Cs$_{3}$TiOF$_{5}$ (space group I4mm)
functional: DFT-r2SCAN
F 2p orbital occupancy per atom: 5.7
mean energy of the filled fluorine 2p states measured from the valence band edge: -2.32 eV

CaPt$_{3}$P (space group P4/nmm)
functional: DFT-r2SCAN
bulk modulus B: 154 GPa

Cs3Hg2CdCl9 (space group P-3m1)
functional: DFT-HSE06
calculated lowest direct bandgap: 1.74 eV
calculated E$_{g}$^SOC: 1.22 eV
calculated minimum direct band gap with spin-orbit coupling: 1.69 eV

NaLi$_{2}$AlF$_{6}$ (space group R$\bar{3}$)
functional: DFT-PBEsol
electron effective mass: 0.64 m0

SrPdZn (space group P$\bar{6}$m2)
functional: DFT-PBEsol
calculated band gap: 0.00 eV

Gd$_{2}$Zn(SO$_{4}$)$_{2}$(TeO$_{3}$)$_{2}$ (0 1 1) surface (space group P$\bar{1}$), O termination above half a plane of S$_{2}$O$_{2}$, O, O and Gd, from the bulk band edges
functional: DFT-HSE06
valence band maximum below the vacuum level: 10.47 eV

LaMg11In (space group C2/m)
functional: DFT-r2SCAN
cell volume per atom: 24.0 Å3/atom

TbCuS$_{2}$ (space group P2$_{1}$/c)
functional: DFT-r2SCAN
average phonon frequency of the Tb atoms: 104 cm-1
average phonon frequency of the Cu atoms: 119 cm-1
average phonon frequency of the S atoms: 248 cm-1

CaSbO$_{2}$I (space group Cmcm)
functional: DFT-r2SCAN
electron effective mass: 0.78 m0

BaLaAlGeO$_{6}$ (2 1 1) surface (space group F$\bar{4}$3m), same orientation, cut at a different position
functional: DFT-r2SCAN
remark: may be polar
surface energy σ: 2.09 J m-2

V$_{4}$InC$_{2}$As (11$\bar{2}$0) surface (space group P$\bar{6}$m2), 7.6 Å thick film
functional: BEEF-vdW
WF: 4.30 eV

CaFe2O4-type MgAl$_{2}$O$_{4}$, vacancy on the magnesium sublattice ($\mathrm{V_{Mg}}$), growth conditions giving the lowest defect formation energy
functional: r2SCAN with HSE06 band edges
remark: further charges may be stable
ΔE$_{f}$(q = +2) with the Fermi energy at the VBM: 1.17 eV
ΔE$_{f}$(q = 0) with the Fermi energy at the VBM: 2.87 eV
ΔE$_{f}$(q = -1) with the Fermi energy at the VBM: 3.74 eV
ΔE$_{f}$(q = -2) with the Fermi energy at the VBM: 5.53 eV

VS (0 2 1) surface (space group Cmcm), half a plane of S termination above half a plane of V, half a plane of S and V
functional: DFT-r2SCAN
change in distance of the outermost S atoms from the slab midplane on relaxation: -0.01 Å

Sb$_{2}$Se (space group C2/m), 121Sb Mössbauer spectrum
functional: r2SCAN+rVV10
mean isomer shift δ with respect to InSb: -3.60 mm/s

GdBi$_{2}$O$_{4}$I (1 0 2) surface (space group P4/mmm), O termination above O and GdBi$_{2}$I, from the bulk band edges
functional: DFT-HSE06
valence band maximum below the vacuum level: 6.11 eV

TaPtCuZn (space group F$\bar{4}$3m)
functional: DFT-r2SCAN
unscreened Drude plasma frequency ħω_p: 2.07 eV
ħω of the lowest plasmon: 15.75 eV
onset of interband transitions: 0.65 eV
solar absorptance α$_{s}$ (opaque): 46 %
visible light transmittance of a 10 nm film: 17 %
absorptive part ε$_{2}$ of the interband dielectric function averaged from 800 to 2500 nm: 20